* Pb2GeSn (P3m1): PET-OMAD-S (machine-learned potential) volume of the unit cell 139.3 Å³, number of formula units Z 1, volume per atom 34.84 Å³
* GaAlZn3CdNa2S8 (P1): optPBE-vdW volume of the unit cell 363.6 Å³, number of formula units Z 1
* NaGeBr3 (R-3): r2SCAN meta-GGA volume of the unit cell (hexagonal axes) 968.1 Å³, number of atoms in the cell 30
* RuAlSc2 (P4/mmm): PET-OMat-S (machine-learned potential) volume of the unit cell (4 atoms) 71.40 Å³
* ordered ZnS0.75Se0.25 (Cm): Stillinger-Weber (force field) volume of the unit cell 332.0 Å³, number of atoms in the cell 16, volume per atom 20.75 Å³
* B3 titanium carbide: PET-OMAD-S (machine-learned potential) volume of the unit cell (8 atoms) 102.9 Å³
* RhAcF7 (P2_1): r2SCAN meta-GGA volume of the unit cell 286.0 Å³, number of formula units Z 2
* MgSrGe (P-6m2): GGA-PBE volume of the unit cell (3 atoms) 86.35 Å³
* Ru4Cu3O12 (P-1): r2SCAN meta-GGA volume of the unit cell 202.0 Å³, number of formula units Z 1
* ZrInCuSe3 (P2_1/m): r2SCAN meta-GGA volume of the unit cell (Z = 2) 294.2 Å³, volume per atom 24.52 Å³
* HfInCuS3 (Cmcm): r2SCAN meta-GGA volume of the unit cell (Z = 4) 502.1 Å³
* Sc6As5Se (C2/m): r2SCAN meta-GGA volume of the unit cell 491.5 Å³, number of atoms in the cell 24, volume per atom 20.48 Å³
* Sn6GePb9 (R3m): GGA-PBE volume of the unit cell (hexagonal axes, 48 atoms) 1918 Å³
* RuTlO4 (P2): r2SCAN meta-GGA volume of the unit cell (Z = 7) 537.6 Å³
* MoTiN2 (P-3m1): GGA-PBEsol volume of the unit cell (Z = 1) 38.38 Å³
* BAl3P4 (Amm2): GFN1-xTB (tight binding) volume of the unit cell 306.2 Å³, number of atoms in the cell 16
* NiGaF6 (R-3): CHGNet 0.3.0 (machine-learned potential) volume of the unit cell (hexagonal axes, Z = 3) 297.2 Å³
* TiCoB (P-62m): GGA-PBEsol volume of the unit cell 89.73 Å³, number of formula units Z 3, volume per atom 9.970 Å³
* VMn6TlO12 (C2/m): PBE+U volume of the unit cell (40 atoms) 432.4 Å³
* Te2AsPI2 (Pm): r2SCAN+D3(BJ) volume of the unit cell (6 atoms) 185.2 Å³
* Ir3Rh2AgSb4Te2Se6 (P3): r2SCAN+rVV10 volume of the unit cell 748.8 Å³, number of formula units Z 2
* PbSe (I4/mmm): r2SCAN+rVV10 volume of the unit cell (4 atoms) 116.2 Å³
* NiCu2LiS4 (I-42m): r2SCAN meta-GGA volume of the unit cell (Z = 2) 284.0 Å³
* Ge2ZrSnO6 (Fm-3m): MACE-MPA-0 (machine-learned potential) volume of the unit cell 550.1 Å³, number of formula units Z 4, volume per atom 13.75 Å³
* BiMg4Li4As3 (P-43m): PET-OMAD-S (machine-learned potential) volume of the unit cell 250.6 Å³, number of atoms in the cell 12, volume per atom 20.88 Å³
* Ru5PdGe3 (Amm2): MACE-MPA-0 (machine-learned potential) volume of the unit cell (18 atoms) 266.3 Å³
* Al2GaSe3 (C2/m): r2SCAN+D3(BJ) volume of the unit cell 599.7 Å³, number of formula units Z 4
* Ra2ScCmO6 (Fm-3m): r2SCAN meta-GGA volume of the unit cell (40 atoms) 629.6 Å³, volume per atom 15.74 Å³
* AlZnHgSc (F-43m): DFT-LDA volume of the unit cell (16 atoms) 275.5 Å³
* Ir3Si2Al (P4/mmm): HSE06 hybrid DFT volume of the unit cell (Z = 1) 79.13 Å³
* GeSi2O6 (C222): GGA-PBEsol volume of the unit cell (Z = 2) 263.3 Å³, volume per atom 14.63 Å³
* Al2Ga2Sr (P4/nmm): r2SCAN meta-GGA volume of the unit cell (Z = 2) 212.2 Å³